- Ba2ScSbO6 in Fm-3m, at 300 K: DFT-r2SCAN 50% thermal conductivity accumulation frequency 69 cm⁻¹, 90% thermal conductivity accumulation frequency 230 cm⁻¹
- IrF₃ in R3̄c, T = 300 K: DFT-r2SCAN 50% thermal conductivity accumulation frequency 73 cm⁻¹, 90% thermal conductivity accumulation frequency 134 cm⁻¹
- α-Ta₂C in P3̄m1, T = 300 K: DFT-r2SCAN 50% thermal conductivity accumulation frequency 133 cm⁻¹, 90% thermal conductivity accumulation frequency 173 cm⁻¹
- Fe₃O₂(PO₄)₂ in P2₁/c, T = 600 K: r²SCAN+U 50% thermal conductivity accumulation frequency 62 cm⁻¹, 90% thermal conductivity accumulation frequency 278 cm⁻¹
- Ag2TeO5 in Cc, at 300 K: DFT-r2SCAN 50% thermal conductivity accumulation frequency 51 cm⁻¹, 90% thermal conductivity accumulation frequency 231 cm⁻¹